formula  symmetry  functional  result
SrCaNi8Sn4  I422  r²SCAN  V_zz(Sr) 10.9 ×10²¹ V/m²; EFG asymmetry parameter η at the Sr site 0.00; Sr quadrupolar coupling magnitude 80.3 MHz; highest ν_NQR(Sr) 13.4 MHz; V_zz(Ca) 4.93 ×10²¹ V/m²; EFG asymmetry parameter η at the Ca site 0.00
YAc(BO3)2  No. 15  r²SCAN  V_zz(Y) 6.81 ×10²¹ V/m²; EFG asymmetry parameter η at the Y site 0.96; V_zz(Ac) 10.0 ×10²¹ V/m²; EFG asymmetry parameter η at the Ac site 0.51; V_zz(B) 2.69 ×10²¹ V/m²; EFG asymmetry parameter η at the B site 0.09